Calculated properties

| compound | space group | functional | result |
|---|---|---|---|
| BaIr<sub>2</sub>As<sub>2</sub> | I4/mmm | PET-MAD-S 1.6 (machine-learned potential) | unit cell volume 214.2 Å³; number of formula units Z 2; volume per atom 21.42 Å³ |
| Nb<sub>2</sub>Ta<sub>2</sub>CN<sub>2</sub> | Imm2 | r²SCAN | unit cell volume 168.8 Å³; number of atoms in the cell 14 |
| Ba<sub>2</sub>CaB<sub>2</sub>S<sub>6</sub> | C2/m | SevenNet-l3i5+D3(BJ) (machine-learned potential) | unit cell volume 518.4 Å³; number of formula units Z 2 |
| Pd<sub>6</sub>AgAs | C2/m | r²SCAN | unit cell volume 246.1 Å³; number of atoms in the cell 16 |
| GaB<sub>2</sub>As<sub>3</sub> | P3m1 | r²SCAN | unit cell volume 99.34 Å³; number of atoms in the cell 6 |
| SrS3 | Aea2 | MS1 | unit cell volume 418.7 Å³; number of formula units Z 4; volume per atom 26.17 Å³ |
| SrNiTeO<sub>6</sub> | P312 | r2SCAN+rVV10 | unit cell volume (9 atoms) 117.4 Å³ |
| YLuRu<sub>4</sub>Ge<sub>2</sub>Si<sub>2</sub> | Amm2 | r²SCAN | unit cell volume (20 atoms) 337.0 Å³ |
| In3AlF6 | Immm | r²SCAN | unit cell volume 355.0 Å³; number of formula units Z 2; volume per atom 17.75 Å³ |
| Ti<sub>3</sub>Co<sub>2</sub>Al | P4/mmm | GGA-PBEsol | unit cell volume 82.54 Å³; number of atoms in the cell 6 |
| LaGe<sub>3</sub> | P6<sub>3</sub>/mmc | r²SCAN | unit cell volume (Z = 2) 176.2 Å³; volume per atom 22.02 Å³ |
| GaSiCN | P3m1 | r²SCAN | unit cell volume 43.04 Å³; number of atoms in the cell 4 |